1. CsKPdGe2 [P-6m2], +2% biaxial strain in the (10-10) plane: PET-OMAD-S (machine-learned potential) average volume per atom 41.6 Å^3/atom
2. KS₅SiTa [P1̄]: r2SCAN second-order elastic constant C45 1.3 GPa, second-order elastic constant C46 -0.2 GPa, second-order elastic constant C56 -2.0 GPa
3. AsCaSbSrZn [Cmc2₁]: HSE06 calculated energy band gap 0.70 eV
4. wurtzite-stannite Cu₂MgSe₄Si, Mg monovacancy (V_{Mg}), in the growth that favours it most: r²SCAN with HSE06 band edges (remark: further charges may be stable) E_f(q = -2, EF = E_VBM) 2.53 eV
5. C₉H₁₄ClNO₄S₂ [P1̄]: HSE06 calculated minimum direct energy gap 4.85 eV, calculated band-gap energy (incl. SOC) 4.77 eV
6. melt-quenched amorphous Al₂O₃–SiO₂–HfO₂–La₂O₃ (36.2 mol% Al₂O₃, 29 mol% SiO₂, 26.1 mol% HfO₂, 8.7 mol% La₂O₃): r²SCAN+rVV10 (remark: a learned potential made the glass) site-averaged Al Born charge 2.84 e, site-averaged Hf Born charge 4.60 e, site-averaged La Born charge 4.04 e, site-averaged O Born charge -2.01 e, site-averaged Si Born charge 3.30 e
7. lanthanum chromite [Pm3̄m]: HSE06 maximum magnitude of the atomic-sphere moment μ(Cr) 2.35 μ_B [experiment: LaCrO3 (perovskite, Pnma): ordered moment 2.8 μB (for Cr)]
8. BiRh₂Sn [Pmc2₁]: r2SCAN shear modulus G 53.9 GPa, modulus of elasticity 142 GPa, transverse contraction ratio 0.32, D_calc 11.3 g/cm³, hydrostatic bulk modulus 123 GPa, universal anisotropy factor AU 0.92